Calculated properties

orthorhombic Cl4In2Pb (Pbam, #55) | r2SCAN+rVV10 shifted to the HSE06 gap | index of refraction for a-polarized light (589 nm): 2.27 | refractive index along the b axis at 589 nm: 2.22 | refractive index along the c axis at 589 nm: 2.30
rhombohedral Cs2O6P2Sr (R-3m, #166) | r2SCAN shifted to the HSE06 gap | n⊥c (λ = 589 nm): 1.72 | refractive index along the c axis at 589 nm: 1.71
tetragonal CaLi2PaSe4 (I-4m2, #119) | r2SCAN shifted to the HSE06 gap | n⊥c (λ = 589 nm): 2.45 | refractive index along the c axis at 589 nm: 2.50
monoclinic Br2CdITl (P2_1/m, #11) | r2SCAN+rVV10 shifted to the HSE06 gap | refractive index along the b axis at 589 nm: 2.19 | refractive index at 19° from [001] at a wavelength of 589 nm: 2.20 | n(589 nm) at 11° from the a axis: 2.26
triclinic C11H8N2 (P-1, #2) | r2SCAN+rVV10 shifted to the HSE06 gap | principal refractive index at 589 nm (22° from b): 1.57 | n(589 nm) at 19° from the a axis: 1.95 | refractive index at 47° from [001] at a wavelength of 589 nm: 2.57
orthorhombic perovskite InO3Pr | r2SCAN shifted to the HSE06 gap | index of refraction for a-polarized light (589 nm): 2.09 | refractive index along the b axis at 589 nm: 2.05 | refractive index along the c axis at 589 nm: 2.10
monoclinic BLi3N2 | r2SCAN shifted to the HSE06 gap | refractive index at 9° from [001] at a wavelength of 589 nm: 1.81 | refractive index along the b axis at 589 nm: 1.97 | refractive index (589 nm, nearly ⊥ bc plane): 2.02
monoclinic IrLa2O6 (P2_1/c, #14) | r2SCAN shifted to the HSE06 gap | n(589 nm) at 25° from the a axis: 2.72 | refractive index along the b axis at 589 nm: 2.88 | refractive index at 58° from [001] at a wavelength of 589 nm: 3.01
triclinic C17H16O4 (P1, #1) | r2SCAN+rVV10 shifted to the HSE06 gap | n(589 nm) at 10° from the a axis: 1.72 | principal refractive index at 589 nm (26° from b): 1.77 | refractive index at 6° from [001] at a wavelength of 589 nm: 1.92
orthorhombic AgCaSe3Y (Cmcm, #63) | r2SCAN shifted to the HSE06 gap | index of refraction for a-polarized light (589 nm): 2.86 | refractive index along the b axis at 589 nm: 2.85 | refractive index along the c axis at 589 nm: 2.81
C16H19NO2S (P-1) | r2SCAN+rVV10 shifted to the HSE06 gap | refractive index at 35° from [001] at a wavelength of 589 nm: 1.61 | principal refractive index at 589 nm (38° from b): 1.85 | refractive index n at 589 nm for polarisation normal to (100): 1.91
orthorhombic AgB3O5 (Pna2_1, #33) | r2SCAN shifted to the HSE06 gap | index of refraction for a-polarized light (589 nm): 1.69 | refractive index along the b axis at 589 nm: 1.74 | refractive index along the c axis at 589 nm: 1.71